PbSi4Ge5 in Imm2 by SevenNet-0 (machine-learned potential) => cell volume 480.7 Å³, number of atoms in the cell 20
Mo3WSe2S6 in P3m1 by r²SCAN+rVV10 => cell volume 224.3 Å³, number of formula units Z 1
SrNb3O6 in R32 by PBEsol => cell volume (hexagonal axes, 30 atoms) 415.5 Å³
La3N2Br in P63/mmc by r2SCAN => cell volume 262.6 Å³, number of formula units Z 2, volume per atom 21.88 Å³
YLiK2F6 in Fm-3m by r2SCAN => cell volume 588.4 Å³, number of atoms in the cell 40
ZnCu2Cl4 in P-42m by GFN1-xTB (tight binding) => cell volume (7 atoms) 161.3 Å³
AgLa3O6 in P2/m by MACE-MPA-0 (machine-learned potential) => cell volume (Z = 1) 158.9 Å³
Ag3BiSe4 in I-42m by r²SCAN+rVV10 => cell volume (16 atoms) 444.5 Å³
HfSTe in Pm by r²SCAN+D3(BJ) => cell volume (12 atoms) 324.5 Å³
Ga2In2S2TeSe in P31m by PET-MAD-S 1.6+D3(BJ) (machine-learned potential) => cell volume 642.0 Å³, number of formula units Z 3, volume per atom 26.75 Å³
CoNiSi in Pnma by PBEsol => cell volume (12 atoms) 126.1 Å³
Yb2Si5N8 in Pmn21 by r2SCAN => cell volume (30 atoms) 353.7 Å³, volume per atom 11.79 Å³
MgK6H8 in Fm-3m by r2SCAN => cell volume 1262 Å³, number of atoms in the cell 60, volume per atom 21.04 Å³
Sc16Ge15VO56 in R-3m by r2SCAN => cell volume (hexagonal axes, Z = 3) 2664 Å³, volume per atom 10.09 Å³
Al5ZnSc2 in Pbam by r2SCAN => cell volume 270.4 Å³, number of atoms in the cell 16
NiRuPd2Ge2 in P-6m2 by PET-OMat-S (machine-learned potential) => cell volume (6 atoms) 85.37 Å³
Pb4V2O21Se6 in Fdd2 by r2SCAN => cell volume (264 atoms) 4039 Å³
Co4SiGe in P4/mmm by HSE06 (remark: doubtful: the cells may be in different spin or electronic states, so their differences needn't come from the stated change) => cell volume (6 atoms) 80.67 Å³, volume per atom 13.44 Å³
TaSbO5 in Pmc21 by r2SCAN => cell volume 191.8 Å³, number of formula units Z 2
Cu8Au in I4/mmm by PBEsol => cell volume 215.9 Å³, number of atoms in the cell 18
CuHfGe2 in P4/nmm by r2SCAN => cell volume (Z = 2) 129.1 Å³, volume per atom 16.14 Å³
AlV3Nb2 in P63/mmc by r2SCAN => cell volume (Z = 2) 182.2 Å³
LaZn2 in Fd-3m by LDA => cell volume 463.0 Å³, number of formula units Z 8
Al3La2Si2 in C2/m by r2SCAN => cell volume (14 atoms) 303.1 Å³
double perovskite BiLuBa2O6 by HSE06 => cell volume 620.7 Å³, number of formula units Z 4
MgTa2O6 in P42/mnm by r2SCAN => cell volume 205.2 Å³, number of formula units Z 2, volume per atom 11.40 Å³
ZrHf2SeS5 in Cm by mBEEF => cell volume (18 atoms) 427.8 Å³
Ga3Nb in I4/mmm by PBEsol => cell volume 124.2 Å³, number of formula units Z 2
La4Ge2Cl3 in P-3m1 by rev-vdW-DF2 => cell volume 263.4 Å³, number of formula units Z 1
CuFe3Sb12 in R-3 by r2SCAN => cell volume (hexagonal axes, 48 atoms) 1154 Å³
platinum digermanide in Pnnm by PET-OMAD-S (machine-learned potential) => cell volume 104.5 Å³, number of formula units Z 2
ordered Sn0.5Si0.5O2 in I41/a by revTPSS => cell volume (24 atoms) 234.5 Å³